Simulation summary

HSE06 gives β-BaCu4S3 a theoretical smallest direct gap of 0.89 eV.